| Compound | Symmetry | Method | Result |
|---|---|---|---|
| Mg3Hf4Zr2 | P-1, #2 | DFT-PBEsol | volume of the unit cell (Z = 1) 200.0 Å³ |
| GaAl5Sb6 | P-4m2, #115 | DFT-r2SCAN | volume of the conventional unit cell (12 atoms) 353.3 Å³ |
| yuanjiangite (AuSn) | - | revPBE | cell volume V 97.72 Å³; number of atoms in the cell 4; volume per atom 24.43 Å³ |
| Y2CI2 | R-3m, #166 | r²SCAN+D3(BJ) | unit cell volume (hexagonal axes, 15 atoms) 404.7 Å³ |
| MgHg2Cd2Te5 | I-4m2, #119 | r²SCAN+rVV10 | unit cell volume 688.0 Å³; number of atoms in the cell 20 |
| PbCoSiO4 | P63 | r²SCAN+U | volume of the unit cell (42 atoms) 612.4 Å³ |
| Zr3TiFe2As3 | Amm2, #38 | PET-OMat-S (machine-learned potential) | unit cell volume (Z = 2) 297.0 Å³ |
| Ca3GeS | Imma, #74 | DFT (LDA) | volume of the unit cell 542.2 Å³; number of atoms in the cell 20; volume per atom 27.11 Å³ |
| MgAu5Al | P4/mmm, #123 | DFT-PBEsol | volume of the unit cell 122.0 Å³; number of formula units Z 1 |
| Ni5Al3Si7 | C2 | BEEF-vdW | cell volume (Z = 2) 412.5 Å³ |
| LiCu7O4 | P2/m, #10 | MACE-MPA-0+D3(BJ) (machine-learned potential) | cell volume 151.9 Å³; number of atoms in the cell 12 |
| PdRh2 | Immm, #71 | DFT-PBEsol | conventional cell volume (6 atoms) 83.03 Å³ |
| SrNb2O6 | C2/m, #12 | DFT-r2SCAN | cell volume 265.0 Å³; number of atoms in the cell 18 |
| La9C48O8 | P-3m1, #164 | r²SCAN+rVV10 | cell volume (Z = 1) 716.3 Å³ |
| GaIn2BP4 | Pm | DFT-PBE | conventional cell volume 167.8 Å³; number of formula units Z 1; volume per atom 20.98 Å³ |
| Cd2BeSe3 | I-4m2 | DFT (LDA) | volume of the unit cell 277.4 Å³; number of atoms in the cell 12 |